First-principles data

WNb2CrN4 in P-3m1 was studied in SevenNet-0 (machine-learned potential) (remark: not the ground state), where its unit cell volume (Z = 1) equals 83.67 Å³.